Calculated properties

DFT (PBEsol) predicts that Mg8S3O2SeTe2 (Pmm2, no. 25) has a volume of the unit cell (Z = 1) of 348.0 Å³ and a volume per atom of 21.75 Å³.
PET-OMat-S+D3(BJ) (machine-learned potential) predicts that WMo3S5Se3 (Pm) has a cell volume V of 220.8 Å³, a number of formula units Z of 1 and a volume per atom of 18.40 Å³.
SevenNet-0 (machine-learned potential) gives Ca2CdZnSe4 (Pmm2, no. 25) a volume of the conventional unit cell (8 atoms) of 248.2 Å³.
DFT-LDA predicts that TaPt (Pmma, no. 51) has a unit cell volume of 62.25 Å³ and a number of formula units Z of 2.